Computed values

With DFT (r2SCAN), we obtain for Ti4Ni3Ir [R-3m, no. 166] an E_hull of 43 meV atom⁻¹, an E_coh of 5.49 eV atom⁻¹, a density of states at the Fermi level of 1.06 per eV per atom, a bare Sommerfeld coefficient of 20.00 mJ/(mol K²), a density ρ of 8.43 g/cm³ and an energy of formation including the spin-orbit interaction of -0.517 eV atom⁻¹. Calculations on CuSn:Co,Al (1 Co_Cu per 10 Cu sites, 5 Al_Sn per 10 Sn sites) with DFT (r2SCAN) (remark: it fails the test of stability) yield a volume change relative to the constituent elements of -2.59 %, a heat of formation of -0.0391 eV/atom and an energy above the convex hull of competing phases of 0.1645 eV/atom.